With r2SCAN+rVV10, we obtain for orthorhombic GaPoI (Pnnm) a principal EFG component V_zz at the Ga site of -1.63 ×10²¹ V/m², a Ga quadrupolar asymmetry parameter η_Q of 0.10, a Ga quadrupolar coupling magnitude of 6.73 MHz, a highest nuclear quadrupole resonance frequency of gallium of 3.37 MHz, a principal EFG component V_zz at the Po site of -32.9 ×10²¹ V/m² and a Po quadrupolar asymmetry parameter η_Q of 0.36.

Calculations on orthorhombic La2ZnP (Cmcm) with r2SCAN+rVV10 yield a principal EFG component V_zz at the Zn site of 5.29 ×10²¹ V/m², a Zn quadrupolar asymmetry parameter η_Q of 0.52, a Zn quadrupolar coupling magnitude of 15.6 MHz, a highest nuclear quadrupole resonance frequency of zinc of 4.47 MHz, a principal EFG component V_zz at the P site of -0.25 ×10²¹ V/m² and a P quadrupolar asymmetry parameter η_Q of 0.96.

With r2SCAN+rVV10, we obtain for monoclinic Cs4TeClF (P2_1/m) a principal EFG component V_zz at the F site of -0.85 ×10²¹ V/m² and a F quadrupolar asymmetry parameter η_Q of 0.58.

With DFT (r2SCAN), we obtain for orthorhombic BaMg5In7 (Imm2) a principal EFG component V_zz at the Ba site of 1.62 ×10²¹ V/m², a Ba quadrupolar asymmetry parameter η_Q of 0.98, a Ba quadrupolar coupling magnitude of 9.25 MHz and a highest nuclear quadrupole resonance frequency of barium of 5.31 MHz.